DFT results

With HSE06, we obtain for the Mg(Ga)–Be(i) center in gallium nitride (GaN) (remark: shallow levels aren't counted) a stable charge state for all Fermi levels in the gap of 1 e.
With HSE06, we obtain for the B(Ge)–H(i) center in germanium (Ge) (remark: shallow levels aren't counted) a stable charge state for all Fermi levels in the gap of 0 e.